Calculated properties

crystal  space group  case  functional  result
spinel MnFe$_2$O$_4$  -  double counting: following, kelvin: 600  PBEsol+DMFT at 600 K  magnetic ions' share of the states at the poorer edge of the gap by DMFT, taken as 0 if there is no gap or a wide band sets it 42 %
LiCrO$_2$  Cmc2$_1$  double counting: following, kelvin: 600  PBEsol+DMFT at 600 K  magnetic ions' share of the states at the poorer edge of the gap by DMFT, taken as 0 if there is no gap or a wide band sets it 80 %; mean lasting moment of the Cr atoms by DMFT 2.9 μB
Co$_2$NbO$_6$  P4$_2$/mnm  double counting: following, kelvin: 600  PBEsol+DMFT at 600 K  magnetic ions' share of the states at the poorer edge of the gap by DMFT, taken as 0 if there is no gap or a wide band sets it 0.0 %
MnS$_2$O$_7$  C2  double counting: following, kelvin: 600  PBEsol+DMFT at 600 K  magnetic ions' share of the states at the poorer edge of the gap by DMFT, taken as 0 if there is no gap or a wide band sets it 3 %; mean lasting moment of the Mn atoms by DMFT 4.9 μB
SrNi4Cu  P-6m2  double counting: fixed, kelvin: 600  PBEsol+DMFT at 600 K with a fixed double counting  magnetic ions' share of the states at the poorer edge of the gap by DMFT, taken as 0 if there is no gap or a wide band sets it 0.0 %
MnFeO$_2$(OH)$_2$  Fdd2  double counting: following, kelvin: 600  PBEsol+DMFT at 600 K  magnetic ions' share of the states at the poorer edge of the gap by DMFT, taken as 0 if there is no gap or a wide band sets it 27 %
VCo$_2$Zn  Fm$\bar{3}$m  double counting: fixed, kelvin: 600  PBEsol+DMFT at 600 K with a fixed double counting  magnetic ions' share of the states at the poorer edge of the gap by DMFT, taken as 0 if there is no gap or a wide band sets it 0.0 %
CoPtO$_3$  R$\bar{3}$  double counting: following, kelvin: 600  PBEsol+DMFT at 600 K  magnetic ions' share of the states at the poorer edge of the gap by DMFT, taken as 0 if there is no gap or a wide band sets it 12 %; mean lasting moment of the Co atoms by DMFT 2.9 μB
KCrTe$_2$  R$\bar{3}$m  double counting: following, kelvin: 600  PBEsol+DMFT at 600 K  magnetic ions' share of the states at the poorer edge of the gap by DMFT, taken as 0 if there is no gap or a wide band sets it 17 %
La2AlCrO6  R-3  double counting: following, kelvin: 600  PBEsol+DMFT at 600 K  magnetic ions' share of the states at the poorer edge of the gap by DMFT, taken as 0 if there is no gap or a wide band sets it 77 %; mean lasting moment of the Cr atoms by DMFT 2.9 μB
TiMnCuBe3  R3m  double counting: fixed, kelvin: 600  PBEsol+DMFT at 600 K with a fixed double counting  magnetic ions' share of the states at the poorer edge of the gap by DMFT, taken as 0 if there is no gap or a wide band sets it 0.0 %
MnNbBr6  R-3  u: 5.6, double counting: following, kelvin: 600  PBEsol+DMFT at 600 K with U = 5.6 eV  magnetic ions' share of the states at the poorer edge of the gap by DMFT, taken as 0 if there is no gap or a wide band sets it 0.0 %
Li$_2$MnAgP$_2$  I$\bar{4}$2d  double counting: fixed, kelvin: 600  PBEsol+DMFT at 600 K with a fixed double counting  magnetic ions' share of the states at the poorer edge of the gap by DMFT, taken as 0 if there is no gap or a wide band sets it 0.0 %
Mn2GeO4  Pbam  double counting: following, kelvin: 600  PBEsol+DMFT at 600 K  magnetic ions' share of the states at the poorer edge of the gap by DMFT, taken as 0 if there is no gap or a wide band sets it 0.0 %
Cu2CoI4  I-42m  double counting: following, kelvin: 600  PBEsol+DMFT at 600 K  magnetic ions' share of the states at the poorer edge of the gap by DMFT, taken as 0 if there is no gap or a wide band sets it 9 %
K$_2$CoPdF$_6$  P$\bar{1}$  double counting: following, kelvin: 600  PBEsol+DMFT at 600 K  magnetic ions' share of the states at the poorer edge of the gap by DMFT, taken as 0 if there is no gap or a wide band sets it 24 %
K2NiF4-type Sr$_2$CrO$_4$  -  u: 8.5, double counting: following, kelvin: 600  PBEsol+DMFT at 600 K with U = 8.5 eV  magnetic ions' share of the states at the poorer edge of the gap by DMFT, taken as 0 if there is no gap or a wide band sets it 0.0 %
Tl$_2$CuO$_4$  Cmce  double counting: following, kelvin: 600  PBEsol+DMFT at 600 K  magnetic ions' share of the states at the poorer edge of the gap by DMFT, taken as 0 if there is no gap or a wide band sets it 0.0 %
SrCrCl$_4$  I4/mcm  u: 4.3, double counting: following, kelvin: 600  PBEsol+DMFT at 600 K with U = 4.3 eV  magnetic ions' share of the states at the poorer edge of the gap by DMFT, taken as 0 if there is no gap or a wide band sets it 76 %
Mn$_8$Al$_9$Si$_7$  P4mm  double counting: fixed, kelvin: 600  PBEsol+DMFT at 600 K with a fixed double counting  magnetic ions' share of the states at the poorer edge of the gap by DMFT, taken as 0 if there is no gap or a wide band sets it 0.0 %; mean lasting moment of the Mn atoms by DMFT 0.2 μB
LuMnCo$_4$  P6/mmm  double counting: fixed, kelvin: 600  PBEsol+DMFT at 600 K with a fixed double counting  magnetic ions' share of the states at the poorer edge of the gap by DMFT, taken as 0 if there is no gap or a wide band sets it 0.0 %
Li$_2$YCo$_3$O$_8$  R$\bar{3}$m  double counting: following, kelvin: 600  PBEsol+DMFT at 600 K  magnetic ions' share of the states at the poorer edge of the gap by DMFT, taken as 0 if there is no gap or a wide band sets it 0.0 %
KNi2TeSe  P4/mmm  double counting: fixed, kelvin: 600  PBEsol+DMFT at 600 K with a fixed double counting  magnetic ions' share of the states at the poorer edge of the gap by DMFT, taken as 0 if there is no gap or a wide band sets it 0.0 %
MgNi$_2$P  Pnma  -  PBEsol+DMFT at 600 K with a fixed double counting  magnetic ions' share of the states at the poorer edge of the gap by DMFT, taken as 0 if there is no gap or a wide band sets it 0.0 %
MnCr$_2$O$_4$  Fd$\bar{3}$m  double counting: following, kelvin: 600  PBEsol+DMFT at 600 K  magnetic ions' share of the states at the poorer edge of the gap by DMFT, taken as 0 if there is no gap or a wide band sets it 77 %; mean lasting moment of the Mn atoms by DMFT 4.8 μB
VO$_2$  P2$_1$/c  double counting: fixed, kelvin: 600  PBEsol+DMFT at 600 K with a fixed double counting  magnetic ions' share of the states at the poorer edge of the gap by DMFT, taken as 0 if there is no gap or a wide band sets it 0.0 %
NiFeO(PO$_4$)  C2/c  double counting: following, kelvin: 600  PBEsol+DMFT at 600 K  magnetic ions' share of the states at the poorer edge of the gap by DMFT, taken as 0 if there is no gap or a wide band sets it 36 %
VO  Pmmn  double counting: following, kelvin: 600  PBEsol+DMFT at 600 K  magnetic ions' share of the states at the poorer edge of the gap by DMFT, taken as 0 if there is no gap or a wide band sets it 91 %
YCu$_5$O$_8$Cl  Immm  double counting: fixed, kelvin: 600  PBEsol+DMFT at 600 K with a fixed double counting  magnetic ions' share of the states at the poorer edge of the gap by DMFT, taken as 0 if there is no gap or a wide band sets it 0.0 %
FeNiSi  P6$_3$/mmc  double counting: fixed, kelvin: 600  PBEsol+DMFT at 600 K with a fixed double counting  magnetic ions' share of the states at the poorer edge of the gap by DMFT, taken as 0 if there is no gap or a wide band sets it 0.0 %
orthorhombic LaCrO3  -  -  PBEsol+DMFT at 600 K  magnetic ions' share of the states at the poorer edge of the gap by DMFT, taken as 0 if there is no gap or a wide band sets it 74 %
D022 VNi$_3$  -  double counting: fixed, kelvin: 600  PBEsol+DMFT at 600 K with a fixed double counting  magnetic ions' share of the states at the poorer edge of the gap by DMFT, taken as 0 if there is no gap or a wide band sets it 0.0 %